Calculated properties

r²SCAN+rVV10 gives Bi2S6O21 (space group P-1) an elastic constant (C44) of 28.1 GPa, an elastic constant (C55) of 20.4 GPa, an elastic constant (C66) of 19.0 GPa, an elastic constant (C14) of 2.3 GPa, an elastic constant (C15) of -6.7 GPa and an elastic constant (C16) of 6.2 GPa.
r²SCAN+rVV10 predicts that CuSe6F2 (space group P-1) has an elastic constant (C24) of -4.6 GPa, an elastic constant (C25) of 3.0 GPa, an elastic constant (C26) of 4.3 GPa, an elastic constant (C34) of -16.4 GPa, an elastic constant (C35) of -7.9 GPa and an elastic constant (C36) of 0.1 GPa.
r2SCAN predicts that mercury(II) hydroxide fluoride (space group P212121) has an elastic constant (C44) of 6.2 GPa, an elastic constant (C55) of 13.3 GPa and an elastic constant (C66) of 15.1 GPa.
r2SCAN predicts that ScMo2Al (space group P4mm) has an elastic constant (C11) of 287 GPa, an elastic constant (C12) of 79.4 GPa, an elastic constant (C13) of 97.2 GPa, an elastic constant (C33) of 176 GPa, an elastic constant (C44) of 106 GPa and an elastic constant (C66) of 94.1 GPa.
r²SCAN+U predicts that CaLaAgFeO6 (space group Pc) has an elastic constant (C46) of -2.1 GPa.
r²SCAN+rVV10 gives Ca2SnSe3 (space group Immm) an elastic constant (C44) of 21.3 GPa, an elastic constant (C55) of 55.0 GPa and an elastic constant (C66) of 21.4 GPa.
r2SCAN gives NiCu2Au (space group I4/mmm) an elastic constant (C11) of 212 GPa, an elastic constant (C12) of 157 GPa, an elastic constant (C13) of 160 GPa, an elastic constant (C33) of 211 GPa, an elastic constant (C44) of 75.9 GPa and an elastic constant (C66) of 86.3 GPa.
r²SCAN+rVV10 predicts that Te3SeO8 (space group P-1) has an elastic constant (C11) of 67.2 GPa, an elastic constant (C12) of 33.9 GPa, an elastic constant (C13) of 27.2 GPa, an elastic constant (C22) of 83.6 GPa, an elastic constant (C23) of 20.0 GPa and an elastic constant (C33) of 83.9 GPa.
r2SCAN predicts that Ti4RhIr (space group C2/m) has an elastic constant (C46) of 6.2 GPa.
r2SCAN predicts that CuGa5O8 (space group F-43m) has an elastic constant (C11) of 256 GPa, an elastic constant (C12) of 154 GPa and an elastic constant (C44) of 76.1 GPa.
r2SCAN gives BiCuHfS4 (space group Imma) an elastic constant (C11) of 126 GPa, an elastic constant (C12) of 40.1 GPa, an elastic constant (C13) of 47.5 GPa, an elastic constant (C22) of 98.7 GPa, an elastic constant (C23) of 55.2 GPa and an elastic constant (C33) of 120 GPa.
r2SCAN gives La4Mg (space group I4/m) an elastic constant (C11) of 43.8 GPa, an elastic constant (C12) of 24.0 GPa, an elastic constant (C13) of 19.1 GPa, an elastic constant (C33) of 45.0 GPa, an elastic constant (C44) of 21.8 GPa and an elastic constant (C66) of 16.3 GPa.